With r2SCAN, we obtain for Tl2CdO4 [Fd-3m] (remark: the crystal is unstable) a reaction energy for O2 evolution of 1.75 eV per molecule.
Calculations on Cs3Ag2O4 [Cmcm] with r2SCAN yield a reaction energy for O2 evolution of 1.16 eV per molecule and a relative mass loss Δm/m_0 for the first O2 release step of 2.4 %.